Simulation summary

Q: What does DFT-r2SCAN give for Fe–Y–B glass (56 at.% Fe, 20 at.% Y and 24 at.% B) (remark: a learned potential made the glass; this method failed its lab check)?
A: The κ_lat at T = 300 K is 0.54 W/mK.

Q: What does DFT-r2SCAN give for Fr2CmO3 (space group Cmc2_1)?
A: The Fermi-level DOS including spin-orbit effects is 0.66 per eV per atom.